At the r2SCAN meta-GGA level, In1 Ir1 O4 (space group I41md, no. 109) shows a net magnetic moment of 0.00 μB per formula unit.
According to r2SCAN meta-GGA, Hf1 N4 Sc1 Ti2 (space group P63mc, no. 186) has a total spin moment of 0.00 μB/formula unit.
At the r2SCAN meta-GGA level, Al6 C3 N2 (space group R-3m, no. 166) shows a net moment of 0.00 μB per formula unit.
At the r2SCAN+rVV10 level, CeInTe2 (space group R-3m) shows a total spin moment of 0.00 μB/formula unit.
At the r2SCAN meta-GGA level, K1 N6 Sc3 Zr2 (space group P-3m1, no. 164) shows a magnetic moment per formula unit of 0.00 μB.
According to DFT (PBEsol), F3 In1 Mn1 (space group C2/m, no. 12) (remark: not the ground state; doubtful: it relaxed to a cell whose proportions differ from the given one's by over 8%) has a total spin moment of 5.0 μB per formula unit.
At the r2SCAN meta-GGA level, K2ZrO2(O2) (space group C2/c) shows a net magnetic moment of 0.00 μB per formula unit.
According to WC, Ag1 Co1 (space group R-3m, no. 166) (remark: another spin order may be lower) has a magnetic moment of 1.69 μB/formula unit.
According to r2SCAN meta-GGA, O4 V1 Zn2 (space group Imma, no. 74) has a net magnetic moment of 0.00 μB/formula unit.
At the r2SCAN meta-GGA level, Mn1 O4 Os1 (space group P21/c, no. 14) shows a magnetic moment of 0.00 μB per formula unit.
At the r2SCAN meta-GGA level, Fe1 Hf1 Sb1 (space group P63mc, no. 186) (remark: another spin order may be lower) shows a net moment of 1.52 μB/formula unit.
According to DFT-LDA, Bi1 U1 (space group Fm-3m, no. 225) (remark: another spin order may be lower) has a magnetic moment of 2.64 μB per formula unit.
At the r2SCAN meta-GGA level, P5 Ta1 Ti4 (space group P-6m2, no. 187) shows a total spin moment of 0.00 μB per formula unit.
According to r2SCAN meta-GGA, Cl6 Cu1 Te1 (space group C2, no. 5) has a total spin moment of 0.00 μB per formula unit.
At the DFT (PBE) level, Li1 Si2 Zr2 (space group P4/mbm, no. 127) shows a net moment per formula unit of 0.00 μB.
According to HSE12s, S4 Se4 U1 Zr3 (space group Pm, no. 6) (remark: another spin order may be lower) has a magnetic moment of 2.00 μB per formula unit.
At the r2SCAN+rVV10 level, thortveitite-type Mg2As2O7 shows a total spin moment of 0.00 μB per formula unit.
According to r2SCAN meta-GGA, Ca2Sc3Ge3 (space group P63/mcm) (remark: the magnetic order is undecided) has a total spin moment per formula unit of 0.89 μB.
According to HSE06 hybrid DFT, Ir2 O12 S3 (space group R-3, no. 148) has a magnetic moment of 0.00 μB per formula unit.
At the PBE0 level, LuAlO3 (space group Pnma) shows a net magnetic moment of 0.00 μB per formula unit.
According to r2SCAN meta-GGA, L12 Pt3Sn (space group Pm-3m, no. 221) has a total spin moment of 0.00 μB/formula unit.
At the r2SCAN meta-GGA level, Ir1 K1 O3 (space group Cmcm, no. 63) shows a net moment of 0.00 μB per formula unit.
At the r2SCAN+U level, Al1 Li2 Mn2 Ni1 O8 (space group P212121, no. 19) shows a total magnetic moment of 0.00 μB/formula unit.
According to r2SCAN+rVV10, As3 Ba1 K1 Mn3 (space group P4/nmm, no. 129) has a magnetic moment per formula unit of 0.00 μB.
According to r2SCAN meta-GGA, Be4 Co1 Cu1 Fe2 (space group P4/mmm, no. 123) has a magnetic moment of 0.00 μB/formula unit.
According to r2SCAN meta-GGA, Cu2 Mg1 Si1 Te4 (space group I-42m, no. 121) has a net magnetic moment of 0.00 μB/formula unit.
According to r2SCAN meta-GGA, Ba1 Ir1 O6 Sc1 (space group P312, no. 149) has a magnetic moment per formula unit of 0.00 μB.
At the r2SCAN meta-GGA level, Ca2 Mo3 O8 (space group P63mc, no. 186) shows a total spin moment per formula unit of 0.00 μB.
According to r2SCAN+U, Cd1 Mo1 O6 U1 (space group P42nm, no. 102) has a total magnetic moment per formula unit of 2.00 μB.
At the r2SCAN meta-GGA level, Mn7NiSn (space group P3m1) shows a total magnetic moment of 0.00 μB/formula unit.
According to DFT-LDA, Si1 Ti1 V1 (space group F-43m, no. 216) (remark: another spin order may be lower) has a net magnetic moment of 2.98 μB per formula unit.
According to r2SCAN meta-GGA, Hf3 Nb1 O1 (space group Pm-3m, no. 221) has a total magnetic moment per formula unit of 0.00 μB.